tetragonal ordered Ga0.5Al0.5Sb in P-4m2, No. 115, Ga 2p XPS peak, reference: gallium, in space group 64 / DFT (r2SCAN) / EB referred to the valence-band maximum (VBM): 1116.69 eV / shift in binding energy: 0.29 eV / core-level shift in the initial-state approximation: -0.14 eV / final-state contribution to the core-level shift: 0.43 eV
rhombohedral K5AgBi2 in R-3m, No. 166 / r²SCAN+rVV10 shifted to the HSE06 gap / n⊥c (λ = 589 nm): 2.82 / real part of the refractive index for E ∥ c at 589 nm: 4.86